Simulation summary

Crystal  Symmetry  Theory  Remark  Result
rock-salt scandium antimonide  -  GGA-PBE  -  unit cell volume 204.5 Å³; number of atoms in the cell 8; volume per atom 25.56 Å³
TiSi  Cmmm  GGA-PBEsol  -  unit cell volume (4 atoms) 56.70 Å³
Ir2 Ta3 Zr3  R32, no. 155  GGA-PBEsol  -  unit cell volume (hexagonal axes, 24 atoms) 428.4 Å³; volume per atom 17.85 Å³
Li6Br2ICl3  P1  GGA-PBEsol  -  unit cell volume (12 atoms) 279.5 Å³; volume per atom 23.29 Å³
Mg1 N1 O1 Sc1  P4/mmm, no. 123  SevenNet-l3i5 (machine-learned potential)  -  unit cell volume 42.99 Å³; number of formula units Z 1
boron oxide-II  -  r²SCAN  -  unit cell volume (Z = 4) 149.0 Å³
Ag2 Cu1 In2  C2/m, no. 12  GGA-PBEsol  -  unit cell volume 180.6 Å³; number of formula units Z 2; volume per atom 18.06 Å³
CuSeCN  P63mc  r²SCAN  -  unit cell volume (Z = 2) 156.3 Å³
Ni1 Pa1 Rb1 Te4  P21/m, no. 11  r2SCAN+rVV10  -  unit cell volume (Z = 2) 432.9 Å³; volume per atom 30.92 Å³
Ge4 Ir1 Pd1  P4/mmm, no. 123  r²SCAN  -  unit cell volume 105.2 Å³; number of formula units Z 1
P1 Se2 Sn1  P21/m, no. 11  GGA-PBEsol  -  unit cell volume (8 atoms) 196.6 Å³; volume per atom 24.57 Å³
Ag1 Cs2 Cu1 O2  Fmmm, no. 69  r²SCAN  -  unit cell volume 1239 Å³; number of atoms in the cell 48
Ca1 Ni1 Si2  P63/mmc, no. 194  MACE-MPA-0 (machine-learned potential)  -  unit cell volume (8 atoms) 139.2 Å³; volume per atom 17.40 Å³
Mn1 Te2 Zn1  R3m, no. 160  SevenNet-0 (machine-learned potential)  not the ground state  unit cell volume (hexagonal axes) 370.4 Å³; number of formula units Z 3
silicon  C2/c, no. 15  GGA-PBE  -  unit cell volume 286.2 Å³; number of atoms in the cell 16
B2 H8 K1 Na1  R-3m, no. 166  r2SCAN+rVV10  -  unit cell volume (hexagonal axes) 368.3 Å³; number of atoms in the cell 36; volume per atom 10.23 Å³
Ca1 Co4 Ge4 La1  P4/mmm, no. 123  HSE03  -  unit cell volume (Z = 1) 163.6 Å³
Ga1 H1 Mn3  P4mm, no. 99  r²SCAN  -  unit cell volume 56.15 Å³; number of formula units Z 1
C2 Ca1 Ga1 Sc1  P-4m2, no. 115  GGA-PBEsol  -  unit cell volume (5 atoms) 82.19 Å³
Te1 Ti3  Pm-3n, no. 223  r2SCAN+rVV10  -  unit cell volume 138.4 Å³; number of formula units Z 2
gallium-I  -  GGA-PBE  doubtful: the k-mesh, or the interpolation on it, may be too coarse  unit cell volume (8 atoms) 163.1 Å³
WC-type zirconium monotelluride  -  OFR2  -  unit cell volume (2 atoms) 47.34 Å³
FeOCl-type zirconium nitride iodide  -  r2SCAN+D3(BJ)  -  unit cell volume 145.7 Å³; number of atoms in the cell 6
N2 Si1 Sr1  I-42d, no. 122  HSE  -  unit cell volume (16 atoms) 209.6 Å³